Calculated properties

[r²SCAN+rVV10] Ca2Zn2Sb3 in C2/m, No. 12: average Ca Bader charge = 1.41 e, average Zn Bader charge = 0.28 e, average Sb Bader charge = -1.13 e